Simulation summary

* Sb$_{2}$SiO$_{5}$ (space group Cmc2$_{1}$, no. 36): Meep, on r²SCAN+rVV10 with the gap of HSE06 wire-grid extinction ratio at 193 nm 35.6 dB, wire-grid transmittance at 193 nm 27 %
* Tb$_{3}$As$_{2}$S (space group Immm, no. 71): Meep, on r²SCAN+rVV10 wire-grid extinction ratio at 193 nm 26.4 dB, wire-grid transmittance at 193 nm 29 %
* As$_{2}$O$_{2}$S (space group P1, no. 1): Meep, on r²SCAN+rVV10 with the gap of HSE06 wire-grid extinction ratio at 193 nm 48.7 dB, wire-grid transmittance at 193 nm 27 %
* Ba$_{2}$V$_{2}$O$_{7}$ (barium vanadium oxide) (space group P$\bar{1}$, no. 2): Meep, on r²SCAN with the gap of HSE06 wire-grid extinction ratio at 193 nm 23.9 dB, wire-grid transmittance at 193 nm 34 %